compound	symmetry	method	remark	result
ordered PbS₀.₅Se₀.₅	No. 166	SevenNet-0 (machine-learned potential)	-	unit cell volume (hexagonal axes) 342.9 Å³; number of atoms in the cell 12; volume per atom 28.57 Å³
CdSc₂Zr	No. 123	r²SCAN	-	unit-cell volume 91.71 Å³; number of atoms in the cell 4
NiCuAs₂	No. 164	DFT-LDA	-	unit cell volume (4 atoms) 57.63 Å³; volume per atom 14.41 Å³
KLaRuO₄	No. 107	GGA-PBE	-	volume of the conventional unit cell 194.8 Å³; number of formula units Z 2
SiO₂	No. 46	MACE-MPA-0 (machine-learned potential)	-	conventional cell volume 445.7 Å³; number of atoms in the cell 24
Cs₂ZnS₂O₆	No. 166	GGA-PBE	doubtful: it relaxed to a cell whose proportions differ from the given one's by over 8%	unit cell volume (hexagonal axes, 33 atoms) 620.4 Å³
Cd₃SSe₂	No. 119	optB88-vdW	-	unit cell volume (Z = 2) 340.9 Å³; volume per atom 28.40 Å³
WNbC₂	No. 25	DFT-LDA	-	unit-cell volume (4 atoms) 42.71 Å³